Compound	Space group	Method	Result
h-YInO3	-	r2SCAN	Raman shift of the strongest line 605 cm⁻¹; area percentage of the strongest Raman peak 40; Raman scattering efficiency S of the strongest mode 150 ×10⁻⁹ per cm per sr; total Raman efficiency S_tot 380 ×10⁻⁹ per cm per sr; average electronic dielectric constant 4.05
Rb3AsS4	No. 217	r2SCAN	hole eff. mass (directional harmonic avg.) 1.901 m_e